DFT results

* GaNbO4 (P21212): MS1 volume of the unit cell 131.7 Å³, number of formula units Z 2